AcFeHP [P4/nmm, No. 129] was studied in r²SCAN, where its mean Bader charge (Ac) equals 1.80 e, its mean Bader charge (Fe) equals 0.46 e, its mean Bader charge (P) equals -1.55 e and its mean Bader charge (H) equals -0.72 e. blue gold (AuIn2) (+1.6% uniaxial strain along [111], other dimensions held) was studied in PBEsol+SOC (remark: without LO-TO splitting), where its top optical phonon equals 119 cm⁻¹. β-CsSb [P21/c] was studied in r²SCAN+rVV10, where its nearest neighbours (Sb–Sb) equals 2.85 Å and its nearest neighbours (Cs–Sb) equals 3.78 Å. The point defect N_In in ordered In0.25Ga0.75N [P3m1, No. 156] was studied in r²SCAN with HSE06 band edges, where its emission width at 300 K (hole capture at charge 0) equals 0.33 eV. Within r²SCAN+rVV10, a (110) slab of chalcopyrite CdSb2Si is found to have a surface energy of 0.62 J/m². Within r²SCAN+rVV10, melt-quenched amorphous ZrLaOxNy (Zr:La = 54:46, O:N = 89:11) (remark: a learned potential made the glass; this method failed its lab check; its conductivities tend to be low) is found to have a Allen-Feldman thermal conductivity at 300 K of 0.812 W/(m K) and a thermal diffusivity at 300 K of 0.360 mm²/s. Within r²SCAN, Cr3Li3NiS8 [R-3m, No. 166] is found to have a hole mass (in the ab plane) of 1.4 m_e and a hole mass (along c) of 9.9 m_e. Within HSE06 + spin-orbit coupling, holes in Cu3PS4 [Pmn21] is found to have a Seebeck coefficient at 300 K (doping 1e+18 per cm³) of 524 μV/K, a Seebeck coefficient at 300 K (doping 1e+19 per cm³) of 329 μV/K, a Seebeck coefficient at 300 K (doping 1e+20 per cm³) of 162 μV/K and a Seebeck coefficient at 300 K (doping 1e+21 per cm³) of 68 μV/K. OSc6 [Pnma, No. 62] was studied in r²SCAN, where its volume equals 20.9 Å³ per atom. Within r²SCAN, a (010) slab of CuMg2 [Fddd, No. 70] (Mg-terminated, with Mg2Cu2 beneath) is found to have an outer atoms move out from slab middle (Mg) of 0.02 Å. LiO2Tb [Pnma, No. 62] was studied in r²SCAN, where its shear modulus equals 63 GPa and its Young's modulus equals 161 GPa. Within r²SCAN, Rb2Ge3Te5 [C2/m] is found to have a shear modulus (Hill average) of 8.29 GPa, a Young's modulus (Hill average) of 21.73 GPa, a Poisson's ratio (Hill average) of 0.311, a longitudinal speed of sound in a polycrystal of 2.543 km/s, a transverse speed of sound in a polycrystal of 1.332 km/s and an elastic Debye temperature of 133.7 K. CuGa7Sr2 [P-4m2, No. 115] was studied in r²SCAN, where its resistivity at 300 K equals 32.0 μΩ cm. Within r²SCAN, SnZr3 [Pm-3m, No. 221] is found to have a states at Fermi level with spin-orbit coupling of 0.99 per eV per atom. Ga4Ni5Zn [P4/mmm, No. 123] was studied in r²SCAN, where its electrons per atom (filled shells, Ga 4p) equals 2.5 and its band centre from the Fermi level (filled shells, Ga 4p) equals -4.78 eV. Within r²SCAN, double perovskite HfLa2MgO6 (remark: without LO-TO splitting) is found to have a top optical phonon of 693 cm⁻¹.